Calculated properties

r²SCAN+rVV10 run on CsSnSe₃ (space group No. 2) finished: ΔE_f = -0.82 eV per atom